r²SCAN predicts that half-Heusler DyPtBi has a unit cell volume of 302.9 Å³ and a number of formula units Z of 4.
r²SCAN predicts that KFe2IO6 (space group R3, No. 146) has a unit cell volume (hexagonal axes) of 391.9 Å³, a number of formula units Z of 3 and a volume per atom of 13.06 Å³.